r2SCAN+rVV10 run on monoclinic C10H14O2 in P21 finished: nearest-neighbour H–O distance = 0.98 angstrom, nearest-neighbour C–H distance = 1.08 angstrom, nearest-neighbour C–O distance = 1.36 angstrom, nearest-neighbour C–C distance = 1.39 angstrom
r2SCAN run on hexagonal La2Rh3Ru in P63/mmc finished: ħω_p = 3.16 eV, RMS Fermi velocity = 3.97 ×10⁵ m/s, ρ_0λ product = 21.0 ×10⁻¹⁶ Ω m², minimum plasma frequency = 2.01 eV, largest intraband plasma frequency = 4.68 eV, figure of merit ρλ along the optimal transport axis = 10.7 ×10⁻¹⁶ Ω m²
r2SCAN run on Remeika phase Ca3Ir4Sn13 finished: 5d-projected electron count per Ir site in the occupied bands = 8.2, DOS-weighted average of E − E_F over occupied Ir 5d states = -2.99 eV, 5s-projected electron count per Sn site in the occupied bands = 1.5, DOS-weighted average of E − E_F over occupied Sn 5s states = -7.33 eV, 5p-projected electron count per Sn site in the occupied bands = 2.7, DOS-weighted average of E − E_F over occupied Sn 5p states = -3.29 eV
PBEsol run on tetragonal SiS2 in I-42d finished: one-third of the trace of the high-frequency dielectric tensor = 5.509, directionally averaged long-wavelength refractive index = 2.347, double refraction (n_e − n_o) = 0.026
HSE06 run on monoclinic Ba2S4Ti in P21/m, Ti interstitial finished: (4+/3+) charge transition level above the VBM = 0.07 eV, (4+/3+) charge transition level below the CBM = 3.23 eV, (3+/2+) charge transition level above the VBM = 1.27 eV, (3+/2+) charge transition level below the CBM = 2.03 eV, (2+/1+) charge transition level above the VBM = 2.38 eV, (2+/1+) charge transition level below the CBM = 0.92 eV
r2SCAN run on monoclinic C5Nb5Ti in C2/m finished: unscreened Drude plasma frequency ħω_p = 3.62 eV, minimum principal-axis bare plasma energy ħω_p,min = 3.13 eV, energy of the lowest plasmon mode = 22.81 eV, percentage of solar radiation absorbed by an opaque slab = 45 %, visible transmittance T_vis at a film thickness of 10 nm = 22 %, spectral extent of optical hyperbolicity = 0.00 eV
r2SCAN+rVV10 with HSE06 band edges run on triclinic F2O3Te2 in P-1, vacancy on the O sublattice, 2i site, fractional coordinates 0.39, 0.15, 0.07, growth regime where this defect forms most readily (remark: further charges may be stable) finished: E_form (E_F at midgap) = 1.28 eV
r2SCAN run on monoclinic AgNiSe3 in C2/m finished: DOS(E_F) = 0.13 per eV per atom